r²SCAN predicts that MgAu2Sb in P4/mmm has a resistivity times mean free path along worst axis of 33.9 ×10⁻¹⁶ Ω m².